According to r2SCAN meta-GGA, S4Zr3 (No. 2) has a cell volume V of 1114 Å³ and a number of atoms in the cell of 56.

According to r²SCAN+rVV10, vacancy-ordered double perovskite potassium hexachlorotitanate(IV) (No. 225) has a cell volume V (36 atoms) of 908.3 Å³.